Calculations on CuHgAlSe3 (space group Cm, no. 8) with SG4 yield a Voigt–Reuss–Hill shear modulus of 21.24 GPa, an aggregate Young's modulus Y (VRH) of 57.36 GPa, a ν (Hill average) of 0.350, a polycrystalline longitudinal elastic wave velocity v_l of 3.853 km s⁻¹, an isotropic aggregate V_S of 1.850 km s⁻¹ and a Debye temperature from elastic constants of 216.1 K.
Calculations on Ti2NbSi2 (space group P4/mbm, no. 127) with SevenNet-l3i5 (machine-learned potential) yield a Voigt–Reuss–Hill shear modulus of 81.56 GPa, an aggregate Young's modulus Y (VRH) of 209.1 GPa, an elastic stiffness coefficient c11 of 280.8 GPa, an elastic stiffness coefficient c12 of 127.8 GPa, an elastic stiffness coefficient c13 of 107.1 GPa and an elastic stiffness coefficient c33 of 211.9 GPa.
Calculations on Cu2Co2In3Sn (space group Pmm2) with MACE-MPA-0 (machine-learned potential) yield a Voigt–Reuss–Hill shear modulus of 25.49 GPa, an aggregate Young's modulus Y (VRH) of 68.94 GPa, a ν (Hill average) of 0.352, a polycrystalline longitudinal elastic wave velocity v_l of 3.646 km s⁻¹, an isotropic aggregate V_S of 1.741 km s⁻¹ and a Debye temperature from elastic constants of 224.6 K.
With PET-OMAD-S (machine-learned potential), we obtain for Ti2RuAl3 (space group P3m1, no. 156) (remark: doubtful: the cell is unstable against strain in DFT) a Voigt–Reuss–Hill shear modulus of 38.62 GPa, an aggregate Young's modulus Y (VRH) of 104.3 GPa, an elastic stiffness coefficient c11 of 170.7 GPa, an elastic stiffness coefficient c12 of 90.62 GPa, an elastic stiffness coefficient c13 of 69.22 GPa and an elastic stiffness coefficient c33 of 252.7 GPa.
With SevenNet-0+D3(BJ) (machine-learned potential), we obtain for Sr2CaNBi (space group P4/mmm, no. 123) a Voigt–Reuss–Hill shear modulus of 25.94 GPa, an aggregate Young's modulus Y (VRH) of 65.31 GPa, an ω_max(Γ) of the simulation cell of 334.4 cm^-1, a ν (Hill average) of 0.259, a polycrystalline longitudinal elastic wave velocity v_l of 3.800 km s⁻¹ and an isotropic aggregate V_S of 2.167 km s⁻¹.
Calculations on CoIrSb2Te2 (space group P2_1, no. 4) with SevenNet-0 (machine-learned potential) yield a Voigt–Reuss–Hill shear modulus of 31.86 GPa, an aggregate Young's modulus Y (VRH) of 87.18 GPa, an ω_max(Γ) of the simulation cell of 166.2 cm^-1, an E_mix (ref. IrSbTe and CoSbTe, both P213) of -4.045 meV/atom, a ν (Hill average) of 0.368 and a polycrystalline longitudinal elastic wave velocity v_l of 4.011 km s⁻¹.
With r2SCAN meta-GGA, we obtain for B2PSb (space group I-42d, no. 122) (in the unit cell of B2PAs) a Voigt–Reuss–Hill shear modulus of 150.4 GPa, an aggregate Young's modulus Y (VRH) of 369.4 GPa, an elastic stiffness coefficient c11 of 374.5 GPa, an elastic stiffness coefficient c12 of 152.5 GPa and an elastic stiffness coefficient c13 of 152.3 GPa.
Calculations on AgSbS (space group Pnma, no. 62) with DFT (PBEsol) yield a Voigt–Reuss–Hill shear modulus of 12.38 GPa, an aggregate Young's modulus Y (VRH) of 34.34 GPa, a ν (Hill average) of 0.387, a polycrystalline longitudinal elastic wave velocity v_l of 3.474 km s⁻¹, an isotropic aggregate V_S of 1.493 km s⁻¹ and a Debye temperature from elastic constants of 169.4 K.
Calculations on RbAlS2 (space group C2/c) with PET-MAD-S 1.6 (machine-learned potential) yield a Voigt–Reuss–Hill shear modulus of 9.46 GPa, an aggregate Young's modulus Y (VRH) of 24.11 GPa, a ν (Hill average) of 0.274, a polycrystalline longitudinal elastic wave velocity v_l of 3.447 km s⁻¹, an isotropic aggregate V_S of 1.922 km s⁻¹ and a Debye temperature from elastic constants of 208.3 K.
With MACE-MPA-0 (machine-learned potential), we obtain for Ti2NiAs (space group P21/m) a Voigt–Reuss–Hill shear modulus of 52.90 GPa, an aggregate Young's modulus Y (VRH) of 140.5 GPa, a ν (Hill average) of 0.328, a polycrystalline longitudinal elastic wave velocity v_l of 5.666 km s⁻¹, an isotropic aggregate V_S of 2.866 km s⁻¹ and a Debye temperature from elastic constants of 389.7 K.
Calculations on Co5Pt2Ni (space group R3m) with PET-OMat-S (machine-learned potential) yield a Voigt–Reuss–Hill shear modulus of 87.48 GPa, an aggregate Young's modulus Y (VRH) of 230.5 GPa, an elastic stiffness coefficient c11 of 385.0 GPa, an elastic stiffness coefficient c12 of 152.5 GPa, an elastic stiffness coefficient c13 of 121.8 GPa and an elastic stiffness coefficient c33 of 338.4 GPa.
With DFT (PBEsol), we obtain for Cs2Mg2Si2O7 (space group P-31m, no. 162) a Voigt–Reuss–Hill shear modulus of 58.46 GPa, an aggregate Young's modulus Y (VRH) of 149.1 GPa, an elastic stiffness coefficient c11 of 202.2 GPa, an elastic stiffness coefficient c12 of 82.71 GPa and an elastic stiffness coefficient c13 of 42.58 GPa.
Calculations on ZrCo5 (space group F-43m, no. 216) with EAM (force field) yield a Voigt–Reuss–Hill shear modulus of 64.21 GPa, an aggregate Young's modulus Y (VRH) of 172.3 GPa, an elastic stiffness coefficient c11 of 245.2 GPa, an elastic stiffness coefficient c12 of 149.3 GPa, an elastic stiffness coefficient c44 of 78.04 GPa and a ν (Hill average) of 0.342.
Calculations on In5GaP5As (space group P3m1) with GFN1-xTB (tight binding) yield a Voigt–Reuss–Hill shear modulus of 23.35 GPa, an aggregate Young's modulus Y (VRH) of 62.68 GPa, an elastic stiffness coefficient c11 of 98.58 GPa, an elastic stiffness coefficient c12 of 51.55 GPa, an elastic stiffness coefficient c13 of 44.52 GPa and an elastic stiffness coefficient c33 of 117.5 GPa.
With DFT (PBEsol), we obtain for Ca2ZrPbO6 (space group R3, no. 146) a Voigt–Reuss–Hill shear modulus of 61.75 GPa, an aggregate Young's modulus Y (VRH) of 160.9 GPa, an elastic stiffness coefficient c11 of 243.7 GPa, an elastic stiffness coefficient c12 of 117.4 GPa, an elastic stiffness coefficient c13 of 89.50 GPa and an elastic stiffness coefficient c33 of 173.3 GPa.
With DFT (PBEsol), we obtain for SrAgAs (space group P6_3/mmc, no. 194) a Voigt–Reuss–Hill shear modulus of 35.00 GPa, an aggregate Young's modulus Y (VRH) of 87.00 GPa, an energy difference ΔE with respect to the P-6m2 phase of -44.61 meV/atom, a ν (Hill average) of 0.243, a polycrystalline longitudinal elastic wave velocity v_l of 4.071 km s⁻¹ and an isotropic aggregate V_S of 2.373 km s⁻¹.
With DFT (PBEsol), we obtain for Hg4SSe2Te (space group I-42m, no. 121) a Voigt–Reuss–Hill shear modulus of 14.45 GPa, an aggregate Young's modulus Y (VRH) of 39.58 GPa, an elastic stiffness coefficient c11 of 61.29 GPa, an elastic stiffness coefficient c12 of 45.45 GPa, an elastic stiffness coefficient c13 of 45.58 GPa and an elastic stiffness coefficient c33 of 60.79 GPa.
With r2SCAN+rVV10, we obtain for PtSe2 (space group P2_1/c, no. 14) a Voigt–Reuss–Hill shear modulus of 23.15 GPa, an aggregate Young's modulus Y (VRH) of 59.14 GPa and a ν (Hill average) of 0.278.
Calculations on Sc2Ru (space group P4/mmm) with PET-OMAD-S (machine-learned potential) yield a Voigt–Reuss–Hill shear modulus of 37.45 GPa, an aggregate Young's modulus Y (VRH) of 97.30 GPa, an elastic stiffness coefficient c11 of 181.0 GPa, an elastic stiffness coefficient c12 of 46.50 GPa, an elastic stiffness coefficient c13 of 52.05 GPa and an elastic stiffness coefficient c33 of 94.37 GPa.
With DFT (PBEsol), we obtain for SnPtSe4 (space group Imma, no. 74) a Voigt–Reuss–Hill shear modulus of 22.80 GPa, an aggregate Young's modulus Y (VRH) of 56.56 GPa, a ν (Hill average) of 0.240, a polycrystalline longitudinal elastic wave velocity v_l of 3.094 km s⁻¹ and an isotropic aggregate V_S of 1.809 km s⁻¹.
Calculations on Ba2LiCu (space group P4/mmm, no. 123) with PET-MAD-S 1.6 (machine-learned potential) yield a Voigt–Reuss–Hill shear modulus of 8.31 GPa, an aggregate Young's modulus Y (VRH) of 21.25 GPa, an elastic stiffness coefficient c11 of 30.90 GPa, an elastic stiffness coefficient c12 of 5.78 GPa, an elastic stiffness coefficient c13 of 11.71 GPa and an elastic stiffness coefficient c33 of 23.22 GPa.
With GFN1-xTB (tight binding), we obtain for Al6P5As (space group C222, no. 21) a Voigt–Reuss–Hill shear modulus of 36.57 GPa, an aggregate Young's modulus Y (VRH) of 93.33 GPa, a ν (Hill average) of 0.276, a H_V (empirical estimate) of 5.522 GPa, a polycrystalline longitudinal elastic wave velocity v_l of 6.840 km s⁻¹ and an isotropic aggregate V_S of 3.804 km s⁻¹.
With PET-OMat-S (machine-learned potential), we obtain for NbRh2 (space group Fd-3m) (on the lattice of NbCo2) a Voigt–Reuss–Hill shear modulus of 230.1 GPa, an aggregate Young's modulus Y (VRH) of 611.8 GPa, an elastic stiffness coefficient c11 of 856.9 GPa, an elastic stiffness coefficient c12 of 467.8 GPa, an elastic stiffness coefficient c44 of 257.4 GPa and a ν (Hill average) of 0.329.
Calculations on ZnCd5Se3TeS2 (space group Pm, no. 6) with Stillinger-Weber (force field) yield a Voigt–Reuss–Hill shear modulus of 31.38 GPa, an aggregate Young's modulus Y (VRH) of 79.55 GPa, an ω_max(Γ) of the simulation cell of 398.5 cm^-1, an E_mix (ref. ZnCd5Se3Te3 and ZnCd5Se3S3, both Pm) of 14.77 meV/atom, a ν (Hill average) of 0.267 and a polycrystalline longitudinal elastic wave velocity v_l of 4.254 km s⁻¹.